DFT results

B$_2$Hf$_3$Ir$_5$ (P4/mbm, #127)
functional: r2SCAN+SOC
remark: The undoped crystal's own electrons and holes change the coefficient by 10 μV/K or more up to 10²¹ per cm³ at 300 K, up to 10²¹ at 600 K and up to 10²¹ at 900 K, and the second set's often at heavier doping and lower temperature too. Those values, of which some even have their sign reversed, hang on the overlap, and on giving electrons and holes the same relaxation time. r2SCAN can close a real gap. HSE06 gives these bands no gap
intrinsic carrier concentration at room temperature: 1.1e+22 cm^-3
intrinsic carrier concentration at 600 K: 1.1e+22 cm^-3
intrinsic carrier concentration at 900 K: 1.1e+22 cm^-3

orthorhombic palladium disulfide (Pbca, #61)
functional: HSE06+SOC
intrinsic carrier concentration at 600 K: 2.9e+16 cm^-3
intrinsic carrier concentration at 900 K: 8.9e+17 cm^-3

AgInSTe (Cc, #9)
functional: HSE06+SOC
intrinsic carrier concentration at 600 K: 3.3e+14 cm^-3
intrinsic carrier concentration at 900 K: 2.7e+16 cm^-3

AgCuIn$_2$Se$_4$ (I$\bar{4}$2m, #121)
functional: HSE06+SOC
intrinsic carrier concentration at 600 K: 3.9e+16 cm^-3
intrinsic carrier concentration at 900 K: 5.5e+17 cm^-3

HgGeSe (C2/m)
functional: r2SCAN+SOC
remark: The undoped crystal's own electrons and holes change the coefficient by 10 μV/K or more up to 10²⁰ per cm³ at 300 K, up to 10²⁰ at 600 K and up to 10²⁰ at 900 K, and the second set's often at heavier doping and lower temperature too. Those values, of which some even have their sign reversed, hang on the overlap, and on giving electrons and holes the same relaxation time. r2SCAN can close a real gap. HSE06 gives these bands no gap
intrinsic carrier concentration at room temperature: 2.6e+20 cm^-3
intrinsic carrier concentration at 600 K: 2.8e+20 cm^-3
intrinsic carrier concentration at 900 K: 3.2e+20 cm^-3

ordered CuIn$_{0.5}$Al$_{0.5}$Te$_2$ (I$\bar{4}$2m, #121)
functional: HSE06+SOC
intrinsic carrier concentration at 600 K: 1.8e+15 cm^-3
intrinsic carrier concentration at 900 K: 9.5e+16 cm^-3

ordered Cd$_{0.5}$Zn$_{0.5}$Se (R3m, #160)
functional: HSE06+SOC
intrinsic carrier concentration at 900 K: 9.3e+14 cm^-3

ordered Mg$_{0.5}$Hg$_{0.5}$S (R3m, #160)
functional: r2SCAN+SOC
remark: The undoped crystal's own electrons and holes change the coefficient by 10 μV/K or more up to 10¹⁸ per cm³ at 900 K, and the second set's often at heavier doping and lower temperature too. Those values hang on the gap, and on giving electrons and holes the same relaxation time. r2SCAN usually makes a gap too narrow. HSE06 gives these bands a gap of 1.68 eV
intrinsic carrier concentration at 600 K: 7e+14 cm^-3
intrinsic carrier concentration at 900 K: 4.8e+16 cm^-3

Ag4SnP10 (R3m)
functional: r2SCAN+SOC
remark: The undoped crystal's own electrons and holes change the coefficient by 10 μV/K or more up to 10²⁰ per cm³ at 300 K, up to 10²⁰ at 600 K and up to 10²⁰ at 900 K, and the second set's often at heavier doping and lower temperature too. Those values, of which some even have their sign reversed, hang on the overlap, and on giving electrons and holes the same relaxation time. r2SCAN can close a real gap. HSE06 gives these bands no gap
intrinsic carrier concentration at room temperature: 4.4e+19 cm^-3
intrinsic carrier concentration at 600 K: 5.2e+19 cm^-3
intrinsic carrier concentration at 900 K: 6.7e+19 cm^-3

Ag5(AsO4)F2 (Amm2)
functional: r2SCAN+SOC
remark: The undoped crystal's own electrons and holes change the coefficient by 10 μV/K or more up to 10²⁰ per cm³ at 300 K, up to 10²⁰ at 600 K and up to 10²¹ at 900 K, and the second set's often at heavier doping and lower temperature too. Those values, of which some even have their sign reversed, hang on the gap, and on giving electrons and holes the same relaxation time. r2SCAN usually makes a gap too narrow. HSE06 gives these bands a gap of 1.15 eV
intrinsic carrier concentration at room temperature: 8.6e+18 cm^-3
intrinsic carrier concentration at 600 K: 3.7e+19 cm^-3
intrinsic carrier concentration at 900 K: 7.9e+19 cm^-3

PtSSi (Pca2$_1$, #29)
functional: HSE06+SOC
intrinsic carrier concentration at 900 K: 1.3e+15 cm^-3

SbSe2 (C2/m)
functional: r2SCAN+SOC
remark: The undoped crystal's own electrons and holes change the coefficient by 10 μV/K or more up to 10¹⁹ per cm³ at 900 K, and the second set's often at heavier doping and lower temperature too. Those values hang on the gap, and on giving electrons and holes the same relaxation time. r2SCAN usually makes a gap too narrow. HSE06 gives these bands a gap of 1.14 eV
intrinsic carrier concentration at 600 K: 2.5e+16 cm^-3
intrinsic carrier concentration at 900 K: 8.5e+17 cm^-3